DFT results

formula  symmetry  method  remark  result
BaAgAuSiTe4  C2, #5  HSE06 + SOC  -  n_i at room temperature 2.2e+15 per cm³; n_i at 600 K 3.9e+17 per cm³; n_i at 900 K 2.8e+18 per cm³
LaBiO4  C2/c, #15  r2SCAN + SOC  The undoped crystal's own electrons and holes change the coefficient by 10 μV/K or more up to 10¹⁸ per cm³ at 900 K, and the second set's often at heavier doping and lower temperature too. Those values hang on the gap, and on giving electrons and holes the same relaxation time. r2SCAN usually makes a gap too narrow. HSE06 gives these bands a gap of 2.49 eV  n_i at 900 K 2.9e+16 per cm³
ErNiBC  P4/nmm, #129  r2SCAN + SOC  The undoped crystal's own electrons and holes change the coefficient by 10 μV/K or more up to 10²¹ per cm³ at 300 K, up to 10²¹ at 600 K and up to 10²¹ at 900 K, and the second set's often at heavier doping and lower temperature too. Those values, of which some even have their sign reversed, hang on the overlap, and on giving electrons and holes the same relaxation time. r2SCAN can close a real gap  n_i at room temperature 2.2e+21 per cm³; n_i at 600 K 2.3e+21 per cm³; n_i at 900 K 2.3e+21 per cm³
In2Se3 (diindium triselenide)  Imm2, #44  r2SCAN + SOC  The undoped crystal's own electrons and holes change the coefficient by 10 μV/K or more up to 10¹⁸ per cm³ at 600 K and up to 10¹⁹ at 900 K, and the second set's often at heavier doping and lower temperature too. Those values, of which some even have their sign reversed, hang on the gap, and on giving electrons and holes the same relaxation time. r2SCAN usually makes a gap too narrow. HSE06 gives these bands a gap of 1.14 eV  n_i at 600 K 4e+16 per cm³; n_i at 900 K 6.7e+17 per cm³
SrMg2Sb2  P-3m1  HSE06 + SOC  -  n_i at 600 K 2.5e+14 per cm³; n_i at 900 K 3e+16 per cm³
HgCd3Se4  P-43m, #215  r2SCAN + SOC  The undoped crystal's own electrons and holes change the coefficient by 10 μV/K or more up to 10¹⁸ per cm³ at 600 K and up to 10¹⁹ at 900 K, and the second set's often at heavier doping and lower temperature too. Those values, of which some even have their sign reversed, hang on the gap, and on giving electrons and holes the same relaxation time. r2SCAN usually makes a gap too narrow. HSE06 gives these bands a gap of 0.94 eV  n_i at room temperature 2e+14 per cm³; n_i at 600 K 8.3e+16 per cm³; n_i at 900 K 8.5e+17 per cm³
MgSn2O3  Pnma, #62  r2SCAN + SOC  -  n_i at 600 K 2.9e+14 per cm³; n_i at 900 K 3.5e+16 per cm³
PbNb3S6  P63/mcm, #193  r2SCAN + SOC  The undoped crystal's own electrons and holes change the coefficient by 10 μV/K or more up to 10²¹ per cm³ at 300 K, up to 10²¹ at 600 K and up to 10²¹ at 900 K, and the second set's often at heavier doping and lower temperature too. Those values hang on the overlap, and on giving electrons and holes the same relaxation time. r2SCAN can close a real gap. HSE06 gives these bands no gap  n_i at room temperature 2.7e+21 per cm³; n_i at 600 K 2.8e+21 per cm³; n_i at 900 K 2.8e+21 per cm³
BaMg5Si3  Cmcm  HSE06 + SOC  -  n_i at room temperature 3.6e+18 per cm³; n_i at 600 K 2.1e+19 per cm³; n_i at 900 K 5.2e+19 per cm³
BeCdGe2As4  I-4, #82  HSE06 + SOC  -  n_i at 600 K 2.9e+15 per cm³; n_i at 900 K 1.3e+17 per cm³
wurtzite copper iodide  -  r2SCAN + SOC  -  n_i at 900 K 1.1e+15 per cm³
K2GeAs2  Ibam  HSE06 + SOC  -  n_i at 900 K 1.8e+16 per cm³
Hf3Pt4Bi2Sb2  I-42m, #121  HSE06 + SOC  -  n_i at 600 K 4e+16 per cm³; n_i at 900 K 8.3e+17 per cm³
half-Heusler HoNiBi  -  r2SCAN + SOC  The undoped crystal's own electrons and holes change the coefficient by 10 μV/K or more up to 10¹⁸ per cm³ at 300 K, up to 10¹⁹ at 600 K and up to 10²⁰ at 900 K, and the second set's often at heavier doping and lower temperature too. Those values, of which some even have their sign reversed, hang on the gap, and on giving electrons and holes the same relaxation time. In the DFT code and without spin-orbit coupling, HSE06 gives these bands a gap of 0.30 eV  n_i at room temperature 3.9e+17 per cm³; n_i at 600 K 1e+19 per cm³; n_i at 900 K 3.8e+19 per cm³